- rhombohedral AlLa$_2$O$_6$Ru (R-3): DFT-PBEsol (remark: other calculations of this phase find no net moment) total magnetic moment 1.00 μB/formula unit
- WC-type NV (P-6m2): DFT-r2SCAN net moment per formula unit 0.00 μB